Simulation summary

Task: estimate the r²SCAN result for Sr3MgAu5 (Pmmn).
Answer: cell volume V 475.2 Å³ and number of formula units Z 2

Q: What does r2SCAN+U+rVV10 give for ferric chloride (FeCl3) (C2/c)?
A: The cell volume V is 384.0 Å³ and the number of atoms in the cell is 16.

Q: What does r²SCAN give for Hf2PdN (Cmcm)?
A: The cell volume V is 239.0 Å³, the number of atoms in the cell is 16 and the volume per atom is 14.94 Å³.

Task: estimate the MACE-MPA-0 (machine-learned potential) result for CaVMnP2 (I-4m2) (remark: doubtful: it relaxed to a cell whose proportions differ from the given one's by over 8%).
Answer: cell volume V (10 atoms) 166.1 Å³

Q: What does r²SCAN give for CaCu (Pm-3m)?
A: The cell volume V is 44.07 Å³ and the number of atoms in the cell is 2.

Q: What does MACE-MPA-0 (machine-learned potential) give for Ag2ZnSiS2TeSe (Cm)?
A: The cell volume V (16 atoms) is 390.8 Å³.

Task: estimate the HSE result for CsRb2Ag3BiSb (R3m).
Answer: cell volume V (hexagonal axes) 878.3 Å³ and number of atoms in the cell 24

Task: estimate the r²SCAN result for Tl2HgSnS4 (I-42m).
Answer: cell volume V (16 atoms) 422.1 Å³

Task: estimate the r²SCAN result for Ca2Os2Ge2C (C2/m).
Answer: cell volume V 254.3 Å³, number of atoms in the cell 14 and volume per atom 18.16 Å³

Task: estimate the r2SCAN+U result for Sr2Cu(BO3)2 (P2_1/c).
Answer: cell volume V 271.7 Å³ and number of atoms in the cell 22

Task: estimate the GGA-PBEsol result for Hf5TaVC3 (P3m1).
Answer: cell volume V 155.4 Å³ and number of atoms in the cell 10

Task: estimate the r2SCAN+U result for Cs2RbVCl6 (Fm-3m).
Answer: cell volume V 1313 Å³ and number of atoms in the cell 40

Q: What does r²SCAN give for ordered Zr0.5Ti0.5Si2 (Amm2)?
A: The cell volume V is 185.7 Å³ and the number of atoms in the cell is 12.

Task: estimate the r²SCAN result for Pb4MgSe4S (I4).
Answer: cell volume V 550.4 Å³ and number of formula units Z 2

Q: What does PBEsol+D3 give for sodium disulfide (NaS) (C2/m)?
A: The cell volume V is 160.2 Å³ and the number of atoms in the cell is 8.

Task: estimate the GGA-PBEsol result for LaSc5Al2O12 (Cm).
Answer: cell volume V 461.4 Å³ and number of atoms in the cell 40